First-principles data

Au2NiIn intermetallic in #47; PET-OMat-S (machine-learned potential); unit cell volume (Z = 1) 67.52 Å³; volume per atom 16.88 Å³
HgZn3S2Se2 in #156; PBE+D3; unit-cell volume (8 atoms) 179.9 Å³
Ti7Ga5 intermetallic in #123; r2SCAN; volume of the conventional unit cell 188.5 Å³; number of atoms in the cell 12
AgInS2 (silver indium sulfide) in #38; PBEsol; conventional cell volume 769.9 Å³; number of atoms in the cell 32